{"compound": "Ti", "space_group": "P6/mmm", "method": "DFT (r2SCAN)", "average Ti Bader charge [e]": 0.07}
{"compound": "orthorhombic AuAsSe", "space_group": "#29", "system": "for T = 600 K", "method": "r2SCAN+rVV10", "cutoff frequency for 50% of the phonon heat transport [cm-1]": 35, "cutoff frequency for 90% of the phonon heat transport [cm-1]": 79}
{"compound": "monoclinic MoZrCa2O6", "space_group": "#14", "method": "r2SCAN+U", "Curie-Weiss temperature θ_CW [K]": -10}
{"compound": "bixbyite In2O3", "space_group": "Ia-3", "system": "C on O's site next to Si on In's site", "method": "PBE0", "remark": "the host may rearrange around C_O–Si_In(+7); C_O–Si_In(+7) may not be converged; C_O(+6) may not be converged", "binding energy for C_O^+6 + Si_In^+1 -> (C_O–Si_In)^+7 (positive means attraction) [eV]": -0.20}
{"compound": "tetragonal ZnTiSc2C", "space_group": "#123", "method": "DFT (PBEsol)", "calculated electronic band gap [eV]": 0.00}
{"compound": "rhombohedral GaInO3", "space_group": "#161", "system": "(0001) in-plane biaxial strain of -0.75%", "experimental value": "unstrained GaInO3 (β-Ga2O3 type, C2/m): band gap 3.3 eV (approximate)", "method": "DFT (r2SCAN)", "calculated electronic band gap [eV]": 2.53}
{"compound": "monolayer PtS2/Sb (0001) interface", "method": "r2SCAN+rVV10 with HSE06 band edges", "remark": "this method failed a lab check: a barrier's change between two contacts, against spectra", "barrier height Φ_Bn [eV]": 0.429, "barrier height Φ_Bp [eV]": 2.221}
{"compound": "AuBe on amorphous HfO2", "method": "DFT (r2SCAN)", "remark": "a learned potential made the glass; this method failed a lab check: effective work function on HfO₂", "effective work function (EWF) [eV]": 3.76}
{"compound": "bowieite (Rh2S3)", "system": "(100) surface plane", "method": "DFT (r2SCAN)", "surface energy γ [J/m2]": 0.83}
{"compound": "(221) tetragonal NdB4 surface", "space_group": "#127", "system": "terminated by 2 B, with Nd beneath", "method": "DFT (r2SCAN)", "workfunction [eV]": 3.90}
{"compound": "skutterudite RhSb3", "experimental value": "a = 9.232 Å (skutterudite, 298 K)", "method": "DFT-LDA", "a-axis length [Å]": 9.184}
{"compound": "rhombohedral Rh4CoGe2", "space_group": "#166", "method": "DFT (r2SCAN)", "maximum sphere-projected spin moment [μB]": 1.95}